| compound | symmetry | case | functional | remark | result |
|---|---|---|---|---|---|
| (010) Fe4 Mg3 O24 V6 surface | #2 | O (out of FeO3) termination above FeO2 (out of FeO3) and V, from the bulk band edges | hybrid DFT (HSE06) | - | valence band maximum below the vacuum level 8.49 eV |
| Hg1 S1 Te1 Zn1 | #160 | - | SevenNet-0 (machine-learned potential) | - | softest optical mode frequency at q = 0 (negative if unstable) 35.44 1/cm |
| GaAs/In0.375Ga0.625P on In0.375Ga0.625P(001) | - | - | HSE06 + SOC | - | CBO (In0.375Ga0.625P relative to GaAs) 0.198 eV; VBO (GaAs relative to In0.375Ga0.625P) 0.505 eV; calculated Eg(GaAs) 1.36 eV; calculated Eg(In0.375Ga0.625P) 2.06 eV |
| As1 Br2 Ir1 | #156 | - | r2SCAN+rVV10 | - | energy separation ΔE to the next valence band 0.00 eV |
| In3UBr2Cl6 | C2/m | - | hybrid DFT (HSE06) | - | calculated direct band gap 0.82 eV |
| Cs2 Se4 Si1 Zn1 | #70 | - | r2SCAN+rVV10 | - | calculated direct band gap 2.92 eV |
| RuAl(110) on Ni2Si(210) (Co2Si structure) | - | - | r2SCAN+rVV10 | this method failed its lab check | separation work 4.16 J/m²; adhesion work (no more than twice the surface energy of the metal) 4.16 J/m²; angle of contact 57 degrees |
| (100) Ba1 Bi2 S1 Sc2 surface | #123 | half a layer of ScBi2 termination above BaScS | r2SCAN+rVV10 | - | surface energy γ 0.79 J/m² |
| Fe1 Mn4 Ta5 | #123 | - | DFT (r2SCAN) | metallic, and in good metals electrons carry most of the heat | K/μ 2.09; longitudinal sound velocity 5.40 km s⁻¹; transverse speed of sound 2.92 km s⁻¹; average sound velocity 3.26 km s⁻¹; Debye temperature θD 401 K; minimum lattice thermal conductivity κ_min 1.1 W m-1 K-1 |
| Li2 O6 U1 Zr1 | #146 | - | r2SCAN shifted to the HSE06 gap | - | long-wavelength refractive index 2.08; high-frequency dielectric constant 4.34; index of refraction n for 589 nm light 2.14; long-wavelength birefringence 0.019; birefringence at a wavelength of 589 nm 0.021; reciprocal dispersive power 26 |
| (010) La3 O3 Sb1 surface | #12 | La3 O3 Sb1 termination above La3 O3 Sb1 | DFT (r2SCAN) | - | height of occupied surface states above the valence-band maximum (VBM) 0.25 eV; surface LUMO depth below the bulk conduction band minimum 0.52 eV; directionally averaged tensile surface stress 0.0 N/m |
| Ag2V2O7 | Fdd2 | - | DFT (r2SCAN) | - | shortest V–O bond length 1.67 Å; shortest Ag–O bond length 2.11 Å |
| Ag2 Br4 Na1 Rb1 | #23 | - | r2SCAN+rVV10 | - | enthalpy of formation -1.11 eV per atom |
| K2 Mg1 S4 U1 | #10 | - | r2SCAN+rVV10 shifted to the HSE06 gap | - | calculated excess of the optical onset over the energy gap 0.25 eV; direct absorption onset at α = 10 μm⁻¹ 2.91 eV; direct optical absorption coefficient α at λ = 589 nm 0.00 per μm; ideal solar conversion efficiency of a 0.5 micron thick PV cell without phonon-assisted absorption 9.2 % |
| K2 P2 Th1 | #164 | - | r2SCAN+rVV10 | - | me* in the ab plane 0.76 m0; effective mass of electrons along the crystallographic c axis 1.3 m0 |
| Al1 Ga1 In2 Te4 | #5 | - | r2SCAN + SOC | The undoped crystal's own electrons and holes change the coefficient by 10 μV/K or more up to 10¹⁹ per cm³ at 600 K and up to 10²⁰ at 900 K, and the second set's often at heavier doping and lower temperature too. Those values, of which some even have their sign reversed, hang on the gap, and on giving electrons and holes the same relaxation time. r2SCAN usually makes a gap too narrow. HSE06 gives these bands a gap of 0.70 eV | S (undoped, third-best conducting axis, 300 K) 165 μV K⁻¹; S (undoped, third-best conducting axis, 600 K) 249 μV K⁻¹; S (undoped, third-best conducting axis, 900 K) 246 μV K⁻¹ |
| Au6 Sr2 Zn3 | #167 | - | DFT (r2SCAN) | - | wavelength at the reflectance minimum 690 nm; reflectance at the dip minimum 60 % |
| Ge2 Sn1 Y5 | #140 | - | DFT (r2SCAN) | - | Ge 4s PDOS per atom integrated over occupied states 1.4; EF-referenced center of mass of the occupied Ge 4s partial DOS -8.51 eV; Ge 4p PDOS per atom integrated over occupied states 3.2; EF-referenced center of mass of the occupied Ge 4p partial DOS -2.29 eV |
| FeCoPd2P2 | P-4m2 | Li substituting for Pd, 1 in 8 | r2SCAN+SOC | - | mean density of states in a window of roughly ±0.4 eV centred on EF 0.504 states/eV per atom |
| β-barium metaphosphate | - | - | DFT (r2SCAN) | signs depend on the cell's orientation | linear electrooptic coefficient r63 (ionic term) -0.10 pm/V; linear electrooptic coefficient r52 (ionic term) 0.12 pm/V; linear electrooptic coefficient r41 (ionic term) 0.07 pm/V |
| alpha-quartz silicon dioxide | - | P(Si)–V(O) complex | hybrid DFT (HSE06) | - | complex binding energy (P(Si)^{+1} + V(O)^{0} ⇌ (P(Si)–V(O))^{+1}, isolated defects minus complex) 0.53 eV; complex binding energy (P(Si)^{0} + V(O)^{0} ⇌ (P(Si)–V(O))^{0}, isolated defects minus complex) 1.41 eV |
| Se2 Sn1 Sr1 | #166 | - | PET-OMAD-S (machine-learned potential) | doubtful | average lattice thermal conductivity at 300 K 1.703 W m-1 K-1; lattice thermal conductivity κ⊥ (normal to c) at 300 K 1.623 W m-1 K-1; c-axis κ_lat at 300 K 1.865 W m-1 K-1; mean κ_lat of the monoisotopic crystal at T = 300 K 1.714 W m-1 K-1 |
| As4 Be2 Ge1 Sn1 | #82 | holes | HSE06 + SOC | - | thermoelectric power at 900 K and a carrier density of 1e+18 cm⁻³ 598 μV K⁻¹; thermoelectric power at 900 K and a carrier density of 1e+19 cm⁻³ 404 μV K⁻¹; thermoelectric power at 900 K and a carrier density of 1e+20 cm⁻³ 224 μV K⁻¹; thermoelectric power at 900 K and a carrier density of 1e+21 cm⁻³ 93 μV K⁻¹ |
| La3 Rh1 | #62 | - | DFT (r2SCAN) | - | La 5d PDOS per atom integrated over occupied states 2.2; EF-referenced center of mass of the occupied La 5d partial DOS -1.42 eV; La 4f PDOS per atom integrated over occupied states 0.1; EF-referenced center of mass of the occupied La 4f partial DOS -1.59 eV; Rh 4d PDOS per atom integrated over occupied states 8.3; EF-referenced center of mass of the occupied Rh 4d partial DOS -2.67 eV |
| Ca3 Pd7 Sb4 | #12 | - | DFT (r2SCAN) | - | mean atoms-in-molecules (AIM) basin volume for Ca 13.7 Å3; mean atoms-in-molecules (AIM) basin volume for Pd 21.1 Å3; mean atoms-in-molecules (AIM) basin volume for Sb 24.6 Å3 |
| Bi2 O7 Si2 | #12 | +0.5% (001) biaxial strain | hybrid DFT (HSE06) | - | V/N 14.0 Å³/atom |
| Ir9 Nb2 Rh1 | #123 | - | DFT (r2SCAN) | - | average imaginary part of the interband relative permittivity (800–2500 nm) 63 |
| Hf5Te4 | I4/m | - | MS1 | - | mean density of states in a window of roughly ±0.2 eV centred on EF 0.538 states/eV per atom |
| Si1 V1 | #198 | - | DFT (r2SCAN) | - | elastic shear modulus 85.5 GPa; Young modulus 223 GPa; Poisson's ratio 0.30; crystallographic density Dx 5.02 g/cm^3; bulk modulus of elasticity 189 GPa; AU 0.05 |
| La1 Pd4 Zn2 | #139 | - | r2SCAN+rVV10 | - | V/N 16.9 Å³/atom |
| Co2 O6 Sb1 Zn1 | #1 | - | r2SCAN+U | - | rms atomic displacement of zinc per Cartesian direction at 0 K 0.043 Å; rms atomic displacement of cobalt per Cartesian direction at 0 K 0.039 Å; rms atomic displacement of antimony per Cartesian direction at 0 K 0.030 Å; rms atomic displacement of oxygen per Cartesian direction at 0 K 0.054 Å |
| C1 Cu1 Pd1 | #143 | - | DFT (r2SCAN) | - | V/N 12.0 Å³/atom |